Computed values

## InAs0.75Sb0.25/InAs0.375Sb0.625 on InAs0.5625Sb0.4375(001)
HSE06+SOC results
remark: a layer has next to no gap
CBM of InAs₀.₃₇₅Sb₀.₆₂₅ relative to InAs₀.₇₅Sb₀.₂₅: 0.246 eV
VBM of InAs₀.₇₅Sb₀.₂₅ relative to InAs₀.₃₇₅Sb₀.₆₂₅: -0.212 eV
theoretical band gap E_g of InAs₀.₇₅Sb₀.₂₅: -0.0567 eV
theoretical band gap E_g of InAs₀.₃₇₅Sb₀.₆₂₅: -0.0229 eV

## Hg₀.₀₆₂₅Zn₀.₃₁₂₅Mg₀.₆₂₅S/In₀.₅Al₀.₅As₀.₃₇₅P₀.₆₂₅ interface, pseudomorphic on GaAs(110)
HSE06+SOC results
remark: this method failed a lab check: barrier for electrons
CBM of In₀.₅Al₀.₅As₀.₃₇₅P₀.₆₂₅ relative to Hg₀.₀₆₂₅Zn₀.₃₁₂₅Mg₀.₆₂₅S: -0.0974 eV

## GaAs0.875P0.125/In0.1875Ga0.8125As0.625P0.375 on GaAs(001)
HSE06+SOC results
CBM of In₀.₁₈₇₅Ga₀.₈₁₂₅As₀.₆₂₅P₀.₃₇₅ relative to GaAs₀.₈₇₅P₀.₁₂₅: -0.041 eV
VBM of GaAs₀.₈₇₅P₀.₁₂₅ relative to In₀.₁₈₇₅Ga₀.₈₁₂₅As₀.₆₂₅P₀.₃₇₅: 0.101 eV
theoretical band gap E_g of GaAs₀.₈₇₅P₀.₁₂₅: 1.401 eV
theoretical band gap E_g of In₀.₁₈₇₅Ga₀.₈₁₂₅As₀.₆₂₅P₀.₃₇₅: 1.461 eV

## AlₓGa₁₋ₓAs (x = 0.625)/GaAs interface, pseudomorphic on Al₀.₆₂₅Ga₀.₃₇₅As(001)
HSE06+SOC results
CBM of GaAs relative to Al₀.₆₂₅Ga₀.₃₇₅As: -0.313 eV
VBM of Al₀.₆₂₅Ga₀.₃₇₅As relative to GaAs: -0.373 eV
theoretical band gap E_g of Al₀.₆₂₅Ga₀.₃₇₅As: 1.969 eV
theoretical band gap E_g of GaAs: 1.283 eV